* fct CoPt: DFT-PBE unit cell volume (Z = 1) 26.98 Å³
* ScIn3Se4Te2 (Cm, No. 8): r2SCAN+D3(BJ) unit cell volume 585.3 Å³, number of formula units Z 2, volume per atom 29.27 Å³
* ordered ZnSn0.5Ge0.5N2 (Pc, No. 7): DFT-PBEsol unit cell volume 197.6 Å³, number of atoms in the cell 16, volume per atom 12.35 Å³
* YZrCo2 (Amm2, No. 38): DFT-PBEsol unit cell volume 138.9 Å³, number of formula units Z 2, volume per atom 17.36 Å³
* ordered In0.375Ga0.5Al0.125As (Pm, No. 6): DFT (LDA) unit cell volume 387.2 Å³, number of atoms in the cell 16
* CaSnHf2O6 (Amm2, No. 38): SevenNet-l3i5 (machine-learned potential) unit cell volume (Z = 2) 279.3 Å³, volume per atom 13.96 Å³
* WMo2VO8 (P2/m, No. 10): DFT-PBEsol unit cell volume (12 atoms) 126.6 Å³
* Ba2HfTiO6 (Fm-3m, No. 225): SevenNet-l3i5+D3(BJ) (machine-learned potential) unit cell volume 548.3 Å³, number of formula units Z 4
* Rb2CdZnF6 (Fm-3m): DFT-r2SCAN unit cell volume 619.5 Å³, number of atoms in the cell 40
* Sn3S5Se (R3, No. 146): vdW-DF2 unit cell volume (hexagonal axes, 27 atoms) 711.0 Å³, volume per atom 26.33 Å³
* manganese monochloride (P-3m1, No. 164): r2SCAN+U+rVV10 unit cell volume (4 atoms) 86.72 Å³, volume per atom 21.68 Å³
* SrNi2O6 (P-31m, No. 162): PET-OMat-S (machine-learned potential) unit cell volume (9 atoms) 113.2 Å³
* orthorhombic perovskite MgTiO3 (Pnma): DFT-r2SCAN unit cell volume 196.7 Å³, number of atoms in the cell 20, volume per atom 9.833 Å³
* CeSnBi2 (C2/m, No. 12): DFT-r2SCAN unit cell volume (Z = 2) 229.6 Å³
* SrC2N2Se2 (C2/c, No. 15): DFT (LDA) unit cell volume (28 atoms) 520.7 Å³, volume per atom 18.60 Å³
* LiPb2Sn (Fm-3m, No. 225): DFT-PBEsol unit cell volume 419.1 Å³, number of atoms in the cell 16